{"formula": "KTbS2", "sg": "R-3m", "xc": "r2SCAN+rVV10", "vibrational entropy (50 K) [J/(mol K)]": 12.8, "vibrational entropy (100 K) [J/(mol K)]": 43.2, "vibrational entropy (200 K) [J/(mol K)]": 95.6, "vibrational entropy (298 K) [J/(mol K)]": 132.0, "vibrational entropy (600 K) [J/(mol K)]": 199.2, "vibrational entropy (1000 K) [J/(mol K)]": 249.6}
{"formula": "WRuAl", "sg": "I4mm", "xc": "PBEsol+DMFT", "electronic heat capacity coefficient γ [mJ/(mol K²)]": 3.375}
{"formula": "CaPd4ZnSn2", "sg": "R-3m", "xc": "r²SCAN", "energy above hull [meV/atom]": 61, "cohesive energy [eV/atom]": 3.92, "states at Fermi level [per eV per atom]": 0.37, "unenhanced Sommerfeld coefficient [mJ/(mol K²)]": 7.04, "density [g/cm³]": 8.71, "formation energy with spin-orbit coupling [eV/atom]": -0.609}
{"formula": "BaLa2In6", "sg": "P6/mmm", "xc": "r²SCAN", "energy above hull [meV/atom]": 68, "cohesive energy [eV/atom]": 3.30, "states at Fermi level [per eV per atom]": 0.55, "unenhanced Sommerfeld coefficient [mJ/(mol K²)]": 11.79, "density [g/cm³]": 6.84}